Computed values

According to GAM, Lu2In (P63/mmc) has a volume of the conventional unit cell (6 atoms) of 167.4 Å³.

At the LAK level, Mn2N (P63/mmc) shows a volume of the conventional unit cell of 53.59 Å³ and a number of atoms in the cell of 6.